DFT results

HSE03 gives NiSn [P6/mmm, No. 191] an electronic DOS in a window of about ±0.2 eV centered on the Fermi energy of 0.510 states/eV per atom.

GGA-PBEsol gives CaCo2SiGa [I4mm, No. 107] a K0 of 107 GPa.